First-principles data

formula; symmetry; functional; phonon-limited electrical resistivity at 300 K in the lowest-resistivity direction [μΩ·cm]; average current spin polarisation with electron–phonon scattering alone [%]; magnitude of the mean phonon-limited current spin polarization [%]; largest phonon-limited transport spin polarisation along any direction [%]
Fe3Pd; Pm-3n; DFT (PBEsol); 5.11; 97; 97; 97